When Mg8Sb (I4/mmm, #139) is calculated with r²SCAN (remark: metallic, and in good metals electrons carry most of the heat), the Pugh's ductility index (B/G) is 2.68, the longitudinal sound velocity vL is 4.94 km/s, the transverse elastic wave velocity vt is 2.47 km/s, the average acoustic velocity is 2.77 km/s, the θD is 291 K and the theoretical minimum κL is 0.68 W/m·K.
When Al2ZnPt2 (P-3m1, #164) (external pressure of 8 GPa) is calculated with HSE, the compression modulus is 194 GPa.
When amorphous Sc2O3 on InGaAs2 is calculated with dielectric-dependent PBE0 (remark: a learned potential made the glass; this method failed its lab check), the calculated Eg of the dielectric is 5.777 eV.
We ran r²SCAN on the (100) face of β-sulfur trioxide (P21/c, #14) and found that its surface energy is 0.03 J/m².
When SnO (tin monoxide) (P212121, #19) is calculated with r²SCAN, the electron Fröhlich coupling constant is 0.655, the conduction-band polaron binding energy is 39 meV, the electron-polaron mass m_pol is 0.44 m_e, the hole Fröhlich parameter αh is 0.706, the E_bind of the hole polaron is 42 meV and the effective mass of the hole polaron is 0.54 m_e.
When Bi2Sn2STe4 (R3m, #160) is calculated with rVV10, the frequency of the lowest Γ-point optical mode (negative values denote imaginary frequencies) is 22.15 cm⁻¹.
When CrBa2SbO6 (Fm-3m, #225) is calculated with HSE, the net magnetization is 0.30 Bohr magnetons per atom.
We ran PET-OMat-S (machine-learned potential) on B1 hafnium carbide (+0.5% [110] uniaxial strain) (remark: without LO-TO splitting) and found that its highest Γ-point phonon frequency is 368 cm⁻¹.
When Rh4Ca3Ge13 (Pm-3n, #223) is calculated with r²SCAN, the density of electronic states at εF is 0.38 per eV per atom.
We ran r2SCAN with HSE06's shift on amorphous Si43C40O9H8 (at.%, density 2.671 g/cm³) (remark: a learned potential made the glass; this method failed a lab check: refractive index) and found that its refractive index n at λ = 633 nm is 2.510.
When GaMgAgSe3 (Cm, #8) is calculated with r2SCAN+rVV10, the average electron effective mass is 0.16 m_e.
We ran Boltzmann equation in the hybrid HSE06, with H's mass set to 19 on ScHO (P21/c, #14) (temperature: 300, mass of: H, mass: 19.0) and found that its HSE06 Boltzmann-transport mean phonon thermal conductivity at 300 K with mass substitution on one element is 8.90 W/m·K, its largest principal value of the HSE06 BTE lattice thermal conductivity tensor at 300 K after mass substitution on one element is 11.55 W/m·K, its HSE06 Boltzmann-transport lattice thermal conductivity κl along the poorest-conducting direction at 300 K after mass substitution on one element is 6.46 W/m·K, its lattice thermal conductivity anisotropy ratio κ_max/κ_min at 300 K (BTE, HSE06, one element's mass changed) is 1.79, its average isotopically pure lattice thermal conductivity at 300 K (BTE, HSE06, atomic mass of one element changed) is 8.94 W/m·K and its HSE06-BTE average phonon linewidth normalized by frequency at 300 K with mass substitution on one element is 1.51 %.
We ran r²SCAN on Ni3Sc2Si (P63/mmc, #194) and found that its electrical resistivity at 300 K is 25.0 micro-ohm cm.
We ran r²SCAN on BiB2O4F (P32, #145) (remark: signs depend on the cell's orientation) and found that its nonlinear optical coefficient d33 is 3.94 pm/V, its nonlinear optical coefficient d22 is -2.43 pm/V, its nonlinear optical coefficient d31 is -1.50 pm/V and its nonlinear optical coefficient d11 is 0.49 pm/V.
When the P3221 SiO2(10-10)/I-4 InPS4(100) interface is calculated with r2SCAN+rVV10, the d_min (film–substrate) is 2.07 Å.
We ran r²SCAN on AgPdMg4 (P4/mmm, #123) and found that its phonon-limited basal-plane resistivity at 300 K is 4.777 micro-ohm cm, its phonon-limited electrical resistivity ρc at 300 K is 5.297 micro-ohm cm, its EPC constant λ is 0.226 and its electronic mean free path ℓ at 300 K is 22.36 nm.